Calculated properties

PBEsol+SOC run on FeIn3 (P42/mnm) finished: computed smallest direct gap = 0.359 eV